Simulation summary

| compound | symmetry | case | functional | remark | result |
|---|---|---|---|---|---|
| Cu2O (copper oxide) | Fm-3m | - | r²SCAN | - | density of states within about 0.2 eV of the Fermi energy 1.327 states/eV per atom; mean Fermi velocity ⟨vF⟩ 1.083 10⁵ m/s |
| SrAlIO6 | P-31c | - | r²SCAN | - | energy offset between the first and second valence bands 0.00 eV |
| AlTaO4 (aluminum tantalum oxide) | C2/m | - | HSE | - | calculated Eg (direct) 6.067 eV |
| Zr5Co4Ru | P4/mmm | - | r²SCAN + SOC | - | spin-only saturation magnetization μ₀M_s 0.29 T |
| Ag2MgSiTe4 | I-42m | - | HSE06 + SOC | - | σaa/τ at zero doping and T = 600 K 1.8e-05 ×10¹⁸ per Ω m s; σaa/τ at zero doping and T = 900 K 0.0022 ×10¹⁸ per Ω m s; intrinsic c-axis conductivity per unit relaxation time (σc/τ) at T = 600 K 1.5e-05 ×10¹⁸ per Ω m s; intrinsic c-axis conductivity per unit relaxation time (σc/τ) at T = 900 K 0.0015 ×10¹⁸ per Ω m s |
| CaZn4Ge3 | P4/mmm | - | r²SCAN | - | intensity reflection coefficient at 450 nm 58 %; intensity reflection coefficient at 550 nm 53 %; intensity reflection coefficient at 633 nm 53 %; intensity reflection coefficient at 650 nm 53 % |
| a-Si4N2O5 | - | substitutional Nb on the Si site (Nb_{Si}) | HSE | this method failed its lab check in oxides; a learned potential made the glass; HSE06 spreads holes too much in silica | standard deviation of the (+1/0) charge transition level above the VBM across sites 0.44 eV; standard deviation of the (0/-1) charge transition level above the VBM across sites 0.77 eV |
| Nd5NSe4 | C2/m | - | r²SCAN | - | crystal density 7.05 g/cm^3; energy relative to the most stable decomposition products 14 meV atom⁻¹; DOS at the Fermi level 0.21 per eV per atom |
| TbCuB5O10 | Ibam | T/K = 300 | r²SCAN | - | median group speed of heat-carrying modes in the direction of best heat conduction 2.9 km s⁻¹; median lifetime of phonons carrying heat along the best-conducting direction 4.6 ps |
| Cs2HgSiF6 | Fm-3m | - | HSE | - | calculated smallest valence-to-conduction band separation at the same k-point 5.70 eV; bandgap calculated with spin–orbit coupling (SOC) 5.46 eV; calculated direct band gap with SOC 5.57 eV |
| Sc3NiPd2Sn3 | P-62m | - | r²SCAN | - | ρ × λ (worst axis) 110 ×10⁻¹⁶ Ω m² |
| Ca2HfRh4As3 (calcium hafnium rhodium arsenide) | P-4m2 | - | r²SCAN | metallic, and in good metals electrons carry most of the heat | B/G 2.62; speed of sound (longitudinal) 4.95 km s⁻¹; transverse speed of sound 2.49 km s⁻¹; Debye velocity 2.79 km s⁻¹; Debye temp. 316 K; minimum phonon thermal conductivity 0.80 W/(m K) |